crystal; symmetry; theory; result
LiTaO3; C2/m; r2SCAN + spin-orbit coupling; "valence-band spin splitting 0.00 meV; k-linear spin-splitting coefficient of the valence band 0.00 eV Å; CB spin splitting 0.00 meV; spin-splitting parameter α of the conduction band 0.00 eV Å"
Ca2Se4SnSr; No. 10; r2SCAN + spin-orbit coupling; "valence-band spin splitting 0.00 meV; k-linear spin-splitting coefficient of the valence band 0.00 eV Å; CB spin splitting 0.00 meV; spin-splitting parameter α of the conduction band 0.00 eV Å"
BaF4OTi; No. 57; r2SCAN + spin-orbit coupling; "valence-band spin splitting 0.00 meV; k-linear spin-splitting coefficient of the valence band 0.00 eV Å; CB spin splitting 0.00 meV; spin-splitting parameter α of the conduction band 0.00 eV Å"
N2OZr2; No. 1; r2SCAN + spin-orbit coupling; "valence-band spin splitting 0.00 meV; CB spin splitting 0.00 meV"
As2BeNaZn; No. 12; r2SCAN + spin-orbit coupling; "valence-band spin splitting 0.00 meV; k-linear spin-splitting coefficient of the valence band 0.00 eV Å; CB spin splitting 0.00 meV; spin-splitting parameter α of the conduction band 0.00 eV Å"
C12H8N2O5; No. 15; r2SCAN + spin-orbit coupling; "valence-band spin splitting 0.00 meV; k-linear spin-splitting coefficient of the valence band 0.00 eV Å; CB spin splitting 0.00 meV; spin-splitting parameter α of the conduction band 0.00 eV Å"
BeF5NaSr; No. 15; r2SCAN + spin-orbit coupling; "valence-band spin splitting 0.00 meV; k-linear spin-splitting coefficient of the valence band 0.00 eV Å; CB spin splitting 0.00 meV; spin-splitting parameter α of the conduction band 0.00 eV Å"
Na2O7S2; No. 2; r2SCAN + spin-orbit coupling; "valence-band spin splitting 0.00 meV; k-linear spin-splitting coefficient of the valence band 0.00 eV Å; CB spin splitting 0.00 meV; spin-splitting parameter α of the conduction band 0.00 eV Å"
HgO3RbY; No. 11; r2SCAN + spin-orbit coupling; "valence-band spin splitting 0.00 meV; k-linear spin-splitting coefficient of the valence band 0.00 eV Å; CB spin splitting 0.00 meV; spin-splitting parameter α of the conduction band 0.00 eV Å"
CdCuO4V; No. 63; r2SCAN + spin-orbit coupling; "valence-band spin splitting 0.00 meV; k-linear spin-splitting coefficient of the valence band 0.00 eV Å; CB spin splitting 0.00 meV; spin-splitting parameter α of the conduction band 0.00 eV Å"
Br6CaHf; No. 162; r2SCAN + spin-orbit coupling; "valence-band spin splitting 0.00 meV; k-linear spin-splitting coefficient of the valence band 0.00 eV Å; CB spin splitting 0.00 meV; spin-splitting parameter α of the conduction band 0.00 eV Å"
NaTlSnF6; P312; r2SCAN + spin-orbit coupling; "valence-band spin splitting 1 meV; CB spin splitting 8 meV; spin-splitting parameter α of the conduction band 0.15 eV Å"
Cs3NaNp2O9; No. 164; r2SCAN + spin-orbit coupling; "valence-band spin splitting 0.00 meV; k-linear spin-splitting coefficient of the valence band 0.00 eV Å; CB spin splitting 0.00 meV; spin-splitting parameter α of the conduction band 0.00 eV Å"
AgC2N3; No. 62; r2SCAN + spin-orbit coupling; "valence-band spin splitting 0.00 meV; k-linear spin-splitting coefficient of the valence band 0.00 eV Å; CB spin splitting 0.00 meV; spin-splitting parameter α of the conduction band 0.00 eV Å"
C8H4Br6; P21/c; r2SCAN + spin-orbit coupling; "valence-band spin splitting 0.00 meV; k-linear spin-splitting coefficient of the valence band 0.00 eV Å; CB spin splitting 0.00 meV; spin-splitting parameter α of the conduction band 0.00 eV Å"
C13H17BrO3; No. 4; r2SCAN + spin-orbit coupling; "valence-band spin splitting 0.00 meV; CB spin splitting 1 meV"
O6PdSr2Zr; No. 14; r2SCAN + spin-orbit coupling; "valence-band spin splitting 0.00 meV; k-linear spin-splitting coefficient of the valence band 0.00 eV Å; CB spin splitting 0.00 meV; spin-splitting parameter α of the conduction band 0.00 eV Å"
Ba4Se3Si2Te5; No. 1; r2SCAN + spin-orbit coupling; "valence-band spin splitting 0.00 meV; CB spin splitting 5 meV"
Rb2SrP4O12; I-4; r2SCAN + spin-orbit coupling; "valence-band spin splitting 13 meV; CB spin splitting 0.00 meV"
RbLiMo3O10; Pnma; r2SCAN + spin-orbit coupling; "valence-band spin splitting 0.00 meV; k-linear spin-splitting coefficient of the valence band 0.00 eV Å; CB spin splitting 0.00 meV; spin-splitting parameter α of the conduction band 0.00 eV Å"
C16H12N2O2; P21/c; r2SCAN + spin-orbit coupling; "valence-band spin splitting 0.00 meV; k-linear spin-splitting coefficient of the valence band 0.00 eV Å; CB spin splitting 0.00 meV; spin-splitting parameter α of the conduction band 0.00 eV Å"
Cs2F7Ta; No. 15; r2SCAN + spin-orbit coupling; "valence-band spin splitting 0.00 meV; k-linear spin-splitting coefficient of the valence band 0.00 eV Å; CB spin splitting 0.00 meV; spin-splitting parameter α of the conduction band 0.00 eV Å"
InIrS; No. 31; r2SCAN + spin-orbit coupling; "valence-band spin splitting 30 meV; k-linear spin-splitting coefficient of the valence band 0.13 eV Å; CB spin splitting 23 meV; spin-splitting parameter α of the conduction band 0.39 eV Å"
BrCl2O2Rb7; No. 44; r2SCAN + spin-orbit coupling; "valence-band spin splitting 0.00 meV; CB spin splitting 0.00 meV"
HfO4Ti; No. 119; r2SCAN + spin-orbit coupling; "valence-band spin splitting 0.00 meV; CB spin splitting 0.00 meV"
monoclinic CaGe2O5; -; r2SCAN + spin-orbit coupling; "valence-band spin splitting 0.00 meV; k-linear spin-splitting coefficient of the valence band 0.00 eV Å; CB spin splitting 0.00 meV; spin-splitting parameter α of the conduction band 0.00 eV Å"
Lu2O7Zr2; No. 12; r2SCAN + spin-orbit coupling; "valence-band spin splitting 0.00 meV; k-linear spin-splitting coefficient of the valence band 0.00 eV Å; CB spin splitting 0.00 meV; spin-splitting parameter α of the conduction band 0.00 eV Å"
C6H15CdN9O3; No. 9; r2SCAN + spin-orbit coupling; "valence-band spin splitting 0.00 meV; CB spin splitting 2 meV"
Ra3S7Ti2; No. 139; r2SCAN + spin-orbit coupling; "valence-band spin splitting 0.00 meV; k-linear spin-splitting coefficient of the valence band 0.00 eV Å; CB spin splitting 0.00 meV; spin-splitting parameter α of the conduction band 0.00 eV Å"
PON; Cc; r2SCAN + spin-orbit coupling; "valence-band spin splitting 2 meV; CB spin splitting 0.00 meV"
Ba2PbO3; P-1; r2SCAN + spin-orbit coupling; "valence-band spin splitting 0.00 meV; k-linear spin-splitting coefficient of the valence band 0.00 eV Å; CB spin splitting 0.00 meV; spin-splitting parameter α of the conduction band 0.00 eV Å"
Cs2Se3Sn2; No. 2; r2SCAN + spin-orbit coupling; "valence-band spin splitting 0.00 meV; k-linear spin-splitting coefficient of the valence band 0.00 eV Å; CB spin splitting 0.00 meV; spin-splitting parameter α of the conduction band 0.00 eV Å"